{"compound": "Ni3Te2", "space_group": "P2_1/m", "method": "DFT-PBE", "unit cell volume [Å³]": 177.2, "number of atoms in the cell": 10}
{"compound": "Mg3Sc2Ru", "space_group": "P4/mmm", "method": "DFT-PBEsol", "unit cell volume [Å³]": 123.5, "number of atoms in the cell": 6}
{"compound": "CoPtNi6Si8", "space_group": "Pm", "method": "GFN1-xTB (tight binding)", "remark": "doubtful: it relaxed to a cell whose proportions differ from the given one's by over 8%", "unit cell volume (16 atoms) [Å³]": 222.8}
{"compound": "CdZnO2", "space_group": "P3m1", "method": "SevenNet-l3i5 (machine-learned potential)", "unit cell volume [Å³]": 58.63, "number of formula units Z": 1, "volume per atom [Å³]": 14.66}